Sr<sub>2</sub>InSbO<sub>6</sub> (P2<sub>1</sub>/c), negative charge carriers (e⁻)
functional: HSE06+SOC
Seebeck coefficient (1e+18 cm⁻³ doping, 900 K): -501 μV K⁻¹
Seebeck coefficient (1e+19 cm⁻³ doping, 900 K): -306 μV K⁻¹
Seebeck coefficient (1e+20 cm⁻³ doping, 900 K): -130 μV K⁻¹